Computed values

Within r2SCAN+rVV10, monoclinic H$_2$TeCl$_6$ in C2/c, #15 is found to have a mean H Bader volume of 4.3 Å^3, a mean Te Bader volume of 17.8 Å^3 and a mean Cl Bader volume of 31.9 Å^3.
orthorhombic CeNiRu$_2$B$_2$ in Cmmm, #65 was studied in r²SCAN, where its mean Ce Bader volume equals 17.2 Å^3, its mean Ni Bader volume equals 11.2 Å^3, its mean Ru Bader volume equals 15.0 Å^3 and its mean B Bader volume equals 8.2 Å^3.
Within r²SCAN, orthorhombic Zn$_2$VN$_3$ in Cmc2$_1$, #36 is found to have a mean Zn Bader volume of 10.4 Å^3, a mean V Bader volume of 7.8 Å^3 and a mean N Bader volume of 13.4 Å^3.
trigonal KNaUF$_6$ in P$\bar{3}$, #147 was studied in r2SCAN+U, where its mean K Bader volume equals 18.4 Å^3, its mean Na Bader volume equals 8.8 Å^3, its mean U Bader volume equals 15.0 Å^3 and its mean F Bader volume equals 14.4 Å^3.
Ti2Pd6Pt in C2/m was studied in r²SCAN, where its mean Ti Bader volume equals 9.5 Å^3, its mean Pd Bader volume equals 16.1 Å^3 and its mean Pt Bader volume equals 18.5 Å^3.
orthorhombic Sr$_2$Ni in Pnma, #62 was studied in r2SCAN+rVV10, where its mean Sr Bader volume equals 37.5 Å^3 and its mean Ni Bader volume equals 33.9 Å^3.
Within r²SCAN, CmB3O6 in C2/c is found to have a ⟨V$_{Bader}$⟩(Cm) of 16.2 Å^3, a mean B Bader volume of 1.4 Å^3 and a mean O Bader volume of 13.4 Å^3.
hexagonal CePdSb in P6$_3$/mmc, #194 was studied in r²SCAN, where its mean Ce Bader volume equals 21.8 Å^3, its mean Pd Bader volume equals 23.4 Å^3 and its mean Sb Bader volume equals 29.4 Å^3.
SrSc4Ni5 in P4/mmm was studied in r²SCAN, where its mean Sr Bader volume equals 18.7 Å^3, its mean Sc Bader volume equals 10.9 Å^3 and its mean Ni Bader volume equals 21.3 Å^3.
Within r²SCAN, tetragonal Ta$_2$Co$_2$Au in P4/mbm, #127 is found to have a mean Ta Bader volume of 13.4 Å^3, a mean Co Bader volume of 13.2 Å^3 and a mean Au Bader volume of 19.9 Å^3.
monoclinic Au$_4$In$_3$Ga in P2/c, #13 was studied in r²SCAN, where its mean Au Bader volume equals 24.0 Å^3, its mean In Bader volume equals 18.8 Å^3 and its mean Ga Bader volume equals 14.9 Å^3.
Ca2LaRh in Cmcm was studied in r²SCAN, where its mean Ca Bader volume equals 21.0 Å^3, its mean La Bader volume equals 42.4 Å^3 and its mean Rh Bader volume equals 43.4 Å^3.